Simulation summary

tetragonal NaLaHf₂O₆ (P4/mmm)
functional: DFT (r2SCAN)
cell volume V (Z = 1): 135.2 Å³
volume per atom: 13.52 Å³